monoclinic BeCl₂·4H₂O (#14) / r2SCAN+rVV10 / E_hull: 0.0 meV atom⁻¹ / cohesive energy per atom: 3.74 eV/atom / density: 1.58 g/cm3
trigonal Ag1 Al1 O8 Se2 (#147) / DFT-r2SCAN / stiffness matrix element C15: 2.9 GPa
orthorhombic Ga1 Mn2 Pt5 (#55) / DFT-r2SCAN / absolute value of eQV_zz/h at the gallium nucleus: 19.6 MHz / highest-frequency Ga NQR line: 9.80 MHz
rhombohedral Au1 Sb1 Sn2 (#166) / DFT-PBEsol / frequency of the lowest Γ-point optical mode (negative values denote imaginary frequencies): 76.26 cm^-1
orthorhombic Mn1 Na1 O4 Pb1 (#74) / r2SCAN+U / average net Bader charge per Na atom: 0.88 e / average net Bader charge per Pb atom: 2.07 e / average net Bader charge per Mn atom: 1.81 e / average net Bader charge per O atom: -1.19 e
Ca3(BO3)P (P63/mmc) / perturbation theory (r2SCAN) / electronic dielectric constant supplied to AMSET: 4.6
tetragonal ordered AlAs₀.₈Sb₀.₂ (#119) / AM05 / atomic volume: 24.2 Å3/atom
Ca3Rh6Sn5 (Pmmn) / DFT-r2SCAN / calculated electronic band gap E_g with SOC included: 0.00 eV
orthorhombic Ba2 In6 Pt1 Rh1 (#71) / DFT-r2SCAN / 5s orbital population per In atom (occupied states): 1.3 / centroid of the occupied In 5s PDOS (E_F = 0): -5.97 eV / 5p orbital population per In atom (occupied states): 2.2 / centroid of the occupied In 5p PDOS (E_F = 0): -2.92 eV
tetragonal ordered CaSe₀.₅S₀.₅ (#129) / DFT-r2SCAN / stiffness matrix element C11: 106 GPa / stiffness matrix element C12: 40.5 GPa / stiffness matrix element C13: 21.6 GPa / stiffness matrix element C33: 125 GPa / stiffness matrix element C44: 32.6 GPa / stiffness matrix element C66: 51.7 GPa
hexagonal Al3 Ir1 Ni2 Y3 (#189), (10-10) slab, 12.1 Å slab / DFT-r2SCAN / work function φ: 3.12 eV
tetragonal Cr1 Ti1 V4 (#123) / DFT-r2SCAN / mean Bader atomic volume of titanium: 12.4 Å^3 / mean Bader atomic volume of vanadium: 14.4 Å^3 / mean Bader atomic volume of chromium: 14.5 Å^3
tetragonal Al2 O6 Te1 (#136) / DFT-r2SCAN / E_hull: 0.0 meV atom⁻¹ / cohesive energy per atom: 5.32 eV/atom / density: 5.32 g/cm3 / ΔH_f (incl. SOC): -2.372 eV/atom
monoclinic C₁₆H₁₃N₃S₂ (#4) / r2SCAN + SOC / valence-band spin splitting: 0.00 meV / spin-orbit-induced spin splitting in the conduction band: 0.00 meV
orthorhombic Be6 Rh5 Zn1 (#71) / DFT-r2SCAN / calculated bandgap: 0.00 eV
trigonal C3 Ge2 Ti4 (#164) / DFT-r2SCAN / density: 5.51 g/cm3 / energy relative to competing phases: 125 meV atom⁻¹ / cohesive energy per atom: 6.21 eV/atom / DOS at E_F: 0.30 per eV per atom